Calculated properties

Compound & Space group & Case & Method & Remark & Result \\
\hline
Ba2P2TeO9 & P-1, no. 2 & V_O defect, atomic position 2i: 0.47, 0.7, 0.81 & r2SCAN with HSE06 band edges & further charges may be stable & transition level above valence band (+2/0) 2.62 eV; transition level below conduction band (+2/0) 2.54 eV \\
chalcopyrite-type BeSiP2 & - & Al_Be defect & r2SCAN with HSE06 band edges & - & transition level above valence band (+1/0) 1.82 eV; transition level below conduction band (+1/0) 0.05 eV \\
monoclinic Ga2O3 & - & N_O–Cl_O & DFT-r2SCAN & Cl_O–N_O(+4) may not be converged & transition level above valence band (+4/+2) -0.55 eV \\
zinc-blende MgSe & F-43m, no. 216 & Zn_Mg defect & r2SCAN+rVV10 with HSE06 band edges & - & transition level above valence band (+1/0) 0.19 eV; transition level below conduction band (+1/0) 3.48 eV \\